Y6Ag5Au (Cmmm) / r²SCAN / bulk modulus: 76 GPa
lanthanum nickel gallium oxide La₂NiGaO₆ (P2₁/c, #14) / r²SCAN+U shifted to the HSE06 gap / calculated onset above band gap: 0.60 eV / onset of direct absorption at 10 per μm: 2.21 eV / direct absorption at 589 nm: 0.00 per μm / efficiency of an ideal solar cell 0.5 μm thick by direct absorption: 13.1 %
Y₄Ge₂N (I4/mmm, #139) / r²SCAN / unscreened plasma energy of free electrons: 2.59 eV / least unscreened plasma energy over polarisations: 2.50 eV / lowest plasmon: 13.99 eV / sunlight absorbed by an opaque piece: 57 % / daylight through a 10 nm film: 32 % / width of hyperbolic range: 0.00 eV
Mg₂HfGeO₆ (P2₁/c, #14), treated as non-magnetic / r²SCAN / calculated least direct gap: 4.13 eV
AgK2Rb2F5 (C2/m) / GGA-PBEsol / static dielectric constant: 9.0
CoPd2Te2 (Ibam) / GGA-PBEsol / volume: 17.7 Å³/atom
Sc₂IrAu intermetallic (P4/mmm, #123) / r²SCAN / plasma frequency: 5.93 eV / rms Fermi velocity: 7.14 ×10⁵ m/s / resistivity times mean free path: 10.2 ×10⁻¹⁶ Ω m² / lowest plasma frequency: 4.61 eV / highest plasma frequency: 6.49 eV / resistivity times mean free path along best axis: 8.49 ×10⁻¹⁶ Ω m²
hafnium gold nitride Hf₃AuN (Cmcm, #63) / r²SCAN / bulk modulus: 184 GPa
Ca₄N₂HBr (R3̄m, #166) / r²SCAN / lowest optical phonon at the zone centre (negative if imaginary): 66.53 cm⁻¹ / mean electronic relative permittivity: 4.696 / long-wavelength refractive index (mean over directions): 2.167 / birefringence (extraordinary less ordinary index): -0.030
alpha-quartz SiO2 (P3221), Mg on Si's site next to interstitial Li / r²SCAN (remark: the host may rearrange around Mg_Si–Li_i(+2); the host may rearrange around Mg_Si(+1); a lower state of Mg_Si(+1) may be missing) / binding energy (positive if they attract) (Mg_Si(+1) + Li_i(+1) → Mg_Si–Li_i(+2)): -0.03 eV
Pt₁₅AlSn₄ intermetallic (P4/mmm, #123) / r²SCAN / volume: 16.0 Å³/atom
L12 Pd3Sn (Pm-3m) / r²SCAN / net magnetic moment: 0.00 μB/atom